Calculated properties

r²SCAN gives CaHfCu₄Al₂ (space group No. 187) a volume of 16.5 Å³/atom.
HSE gives FrDyTe4 (space group P4/nbm) (remark: 4f levels left out) a calculated band-gap energy of 0.68 eV.